DFT results

- FeCo3Al2 in P4/mmm, (110) surface: RPBE (remark: on (110), next to Co and Fe) activation barrier Ea for N2(ads) dissociation calculated with the RPBE functional 2.12 eV, RPBE energy barrier for dissociative chemisorption of N2(g) 1.65 eV, RPBE transition-state energy for N2 dissociation 1.651 eV